First-principles data

Crystal	Symmetry	Theory	Heat of formation [eV/atom]
tetragonal CaPt₂Si₂	P4/nmm	r2SCAN meta-GGA	-1.01